Calculated properties

At the r2SCAN level, tetragonal Sn2Pt7YP2 [I4/mmm] shows a reflectivity at 450 nm of 59 %, a reflectivity at 550 nm of 59 %, a reflectivity at 633 nm of 54 % and a reflectivity at 650 nm of 52 %.
At the r2SCAN level, rhombohedral VCu3Te3Se [R3m] (at T = 600 K) shows a lattice thermal conductivity of 2.7 W/(m·K), an isotopically pure lattice thermal conductivity of 2.8 W/(m·K), a lattice thermal conductivity at a crystallite size of 100 nm of 1.8 W/(m·K), a phonon thermal diffusivity of 1.7 mm²/s, a volumetric specific heat at constant volume of 1.65 MJ/(m³ K) and a heat-capacity-weighted anharmonic phonon linewidth as a percentage of frequency of 3.8.
According to HSE06, triclinic Pt3Ni2 [P-1] has a calculated band gap of 0.0 eV.
At the r2SCAN level, monoclinic LuKP2O7 [P21/c] shows a r2SCAN band gap before spin-orbit correction of 5.81 eV.